Compound  Symmetry  Theory  m*_DOS (electrons) [mₑ]  Effective density of states at the conduction band edge at 300 K [cm^-3]  CB1–CB2 separation [eV]  Effective mass of holes [mₑ]  Valence band DOS mass [mₑ]  NV (300 K) [cm^-3]
CdGa4O8Sr  Imm2  DFT-r2SCAN  0.30  4.2e+18  4.17  3.9  7.5  5.1e+20
C20H19Br  Pc  r2SCAN+rVV10  2.7  1.1e+20  0.04  17  13  1.2e+21
AtF2Tl3  P2_1/m  r2SCAN+rVV10  1.6  5e+19  0.12  0.58  0.68  1.4e+19
C4H4N2O3  P2_1/c  r2SCAN+rVV10  6.8  4.4e+20  0.00  6.9  14  1.3e+21